formula & space group & method & density of W d states at the Fermi level [per eV per W atom] \\
\hline
KN$_{2}$W & I$\bar{4}$2d & DFT-r2SCAN & 1.27 \\